First-principles data

| crystal | symmetry | case | expt. | theory | remark | result |
|---|---|---|---|---|---|---|
| CoSi | P2_1/c | double counting: fixed, bands: pbesol, kelvin: 600 | CoSi (P213): Sommerfeld coefficient 1.3 mJ/(mol K²) | PBEsol+DMFT at 600 K with a fixed double counting, paramagnetic | - | calculated paramagnetic-phase band gap from dynamical mean-field theory 0.0 eV; mass enhancement m*/m from DFT+DMFT 1.30; Sommerfeld constant per formula unit calculated within DMFT 1.3 mJ/(mol K²); largest screened local moment along one axis from paramagnetic DMFT 0.07 μB; maximum root-mean-square z component of the instantaneous local moment in DMFT 1.32 μB |
| amorphous Co75B14Fe11 | - | - | - | DFT (r2SCAN) | a learned potential made the glass | vibrational entropy (300 K) 3.22 k_B per atom; ZPE 44.5 meV per atom |
| V3Al | P6_3/mmc | - | - | PBEsol+DMFT | - | electronic specific heat coefficient 18.376 mJ/(mol K²) |
| Sr2NdBiO6 | P2_1/c | - | - | DFT (r2SCAN) | - | vibrational entropy S_vib at T = 50 K 23 J/(mol K); vibrational entropy S_vib at T = 100 K 77 J/(mol K); vibrational entropy S_vib at T = 200 K 178 J/(mol K); vibrational entropy S_vib at T = 298 K 257 J/(mol K); vibrational entropy S_vib at T = 600 K 415 J/(mol K); vibrational entropy S_vib at T = 1000 K 539 J/(mol K) |
| Hf2NiRuSb2 | I-42d | - | - | DFT (r2SCAN) | - | constant-volume heat capacity (Cv, 50 K) 41.4 J/(mol K); constant-volume heat capacity (Cv, 100 K) 97.8 J/(mol K); constant-volume heat capacity (Cv, 200 K) 133.2 J/(mol K); constant-volume heat capacity (Cv, 298 K) 141.6 J/(mol K); constant-volume heat capacity (Cv, 600 K) 147.6 J/(mol K); constant-volume heat capacity (Cv, 1000 K) 148.8 J/(mol K) |
| SrWO4 | P2/c | - | SrWO4 (I41/a): heat capacity 125.5 J/(mol K) (298 K); SrWO4 (scheelite, I41/a): linear thermal expansion coefficient 10 10⁻⁶/K (single crystal, along b); SrWO4 (tetragonal, I41/a): standard entropy 138 J/(mol K) | PET-OMAD-S (machine-learned potential) | - | lowest zone-centre optic mode frequency (negative when imaginary) 74.10 cm^-1; average linear thermal expansion coefficient at 300 K 14.29 10⁻⁶/K; average Grüneisen parameter at 300 K 1.439; C_p(300 K) 117.00 J/(mol K); entropy at 298.15 K 132.90 J/(mol K) |
| Ca2LaPt9 | R-3m | - | - | DFT (r2SCAN) | - | ΔE_hull 1 meV per atom; cohesion energy 5.86 eV per atom; density of states at the Fermi level 0.59 per eV per atom; unrenormalized Sommerfeld coefficient γ_0 16.7 mJ/(mol K²); ρ 14.68 g/cm3; SOC-corrected formation energy -0.899 eV per atom |
| SrMg4Cu2 | P4_2/mnm | - | - | DFT (r2SCAN) | - | ΔE_hull 45 meV per atom; cohesion energy 2.41 eV per atom; density of states at the Fermi level 0.45 per eV per atom; unrenormalized Sommerfeld coefficient γ_0 7.42 mJ/(mol K²); ρ 3.37 g/cm3 |
| Ag4SF4 | C2/m | - | - | DFT (r2SCAN) | - | ΔE_hull 65 meV per atom; cohesion energy 3.00 eV per atom; density of states at the Fermi level 0.44 per eV per atom; unrenormalized Sommerfeld coefficient γ_0 9.36 mJ/(mol K²); ρ 6.21 g/cm3 |
| Ca2AsI | R-3m | - | - | r2SCAN+rVV10 | - | vibrational entropy S_vib at T = 50 K 22.4 J/(mol K); vibrational entropy S_vib at T = 100 K 60.8 J/(mol K); vibrational entropy S_vib at T = 200 K 118.4 J/(mol K); vibrational entropy S_vib at T = 298 K 155.6 J/(mol K); vibrational entropy S_vib at T = 600 K 224.0 J/(mol K); vibrational entropy S_vib at T = 1000 K 274.4 J/(mol K) |
| Y2Cu3ZnAl4 | P-4m2 | - | - | DFT (r2SCAN) | - | ΔE_hull 33 meV per atom; cohesion energy 4.03 eV per atom; density of states at the Fermi level 0.43 per eV per atom; unrenormalized Sommerfeld coefficient γ_0 10.0 mJ/(mol K²); ρ 5.18 g/cm3 |
| ScRu2Al2 | P4/mbm | - | - | DFT (r2SCAN) | - | ΔE_hull 86 meV per atom; cohesion energy 5.38 eV per atom; density of states at the Fermi level 0.34 per eV per atom; unrenormalized Sommerfeld coefficient γ_0 4.00 mJ/(mol K²); ρ 6.54 g/cm3 |
| Mo2CoPt5 | Amm2 | - | - | PBEsol+DMFT | - | electronic specific heat coefficient 34.392 mJ/(mol K²) |
| Hf5Rh4Cu | P4/mmm | - | - | DFT (r2SCAN) | - | ΔE_hull 58 meV per atom; cohesion energy 6.48 eV per atom; density of states at the Fermi level 0.77 per eV per atom; unrenormalized Sommerfeld coefficient γ_0 18.2 mJ/(mol K²); ρ 13.26 g/cm3; SOC-corrected formation energy -0.741 eV per atom |
| CaIr4As12 | Im-3 | - | - | DFT (r2SCAN) | - | ΔE_hull 76 meV per atom; cohesion energy 4.35 eV per atom; density of states at the Fermi level 0.29 per eV per atom; unrenormalized Sommerfeld coefficient γ_0 11.6 mJ/(mol K²); ρ 8.92 g/cm3; SOC-corrected formation energy -0.518 eV per atom |
| Mg2PtGa8 | P4/mmm | - | - | DFT (r2SCAN) | - | ΔE_hull 97 meV per atom; cohesion energy 3.07 eV per atom; density of states at the Fermi level 0.34 per eV per atom; unrenormalized Sommerfeld coefficient γ_0 8.8 mJ/(mol K²); ρ 6.84 g/cm3; SOC-corrected formation energy -0.175 eV per atom |
| Ba2GaSn3 | P3m1 | element: Ga | - | r2SCAN, harmonic | - | upper-to-lower edge frequency ratio of the lowest phonon band gap (r2SCAN, 1 if no gap) 1; zero-point energy E_ZP from r2SCAN phonons 17.9 meV per atom; lattice vibrational entropy (r2SCAN, T = 298 K) 282.6 J/(mol K); r2SCAN Ga-projected mean phonon frequency ⟨ω⟩ 115 cm^-1; mean force constant of Ga (r2SCAN) 68 N/m; RMS displacement of Ga along one axis at 0 K (r2SCAN) 0.0547 Å |
| a-Si0.77Y0.23O0.809N0.717 | - | - | - | r2SCAN+rVV10 | a learned potential made the glass | vibrational entropy (300 K) 1.65 k_B per atom; ZPE 98.2 meV per atom |
| ZrPd6Au | P4/mmm | - | - | DFT (r2SCAN) | - | ΔE_hull 1 meV per atom; cohesion energy 4.71 eV per atom; density of states at the Fermi level 0.52 per eV per atom; unrenormalized Sommerfeld coefficient γ_0 9.84 mJ/(mol K²); ρ 12.18 g/cm3; SOC-corrected formation energy -0.496 eV per atom |
| Mn2CoAl2B2 | Cmmm | - | - | r2SCAN, harmonic, at constant volume | - | harmonic heat capacity C_V at 298 K (r2SCAN) 134.4 J/(mol K) |
| BaMn2FeSi2O9 | C2 | - | - | r2SCAN+U | - | constant-volume heat capacity (Cv, 50 K) 44 J/(mol K); constant-volume heat capacity (Cv, 100 K) 114 J/(mol K); constant-volume heat capacity (Cv, 200 K) 213 J/(mol K); constant-volume heat capacity (Cv, 298 K) 268 J/(mol K); constant-volume heat capacity (Cv, 600 K) 336 J/(mol K); constant-volume heat capacity (Cv, 1000 K) 358 J/(mol K) |
| ErCoC | P4_2/mmc | - | - | PBEsol+DMFT | - | electronic specific heat coefficient 16.554 mJ/(mol K²) |
| Ti2W2CN | I-4m2 | - | - | PBEsol+DMFT | - | electronic specific heat coefficient 12.696 mJ/(mol K²) |
| CuCN2 | Cmcm | - | - | r2SCAN+rVV10 | - | vibrational entropy S_vib at T = 50 K 6.4 J/(mol K); vibrational entropy S_vib at T = 100 K 20.8 J/(mol K); vibrational entropy S_vib at T = 200 K 50.0 J/(mol K); vibrational entropy S_vib at T = 298 K 74.4 J/(mol K); vibrational entropy S_vib at T = 600 K 127.2 J/(mol K); vibrational entropy S_vib at T = 1000 K 172.0 J/(mol K) |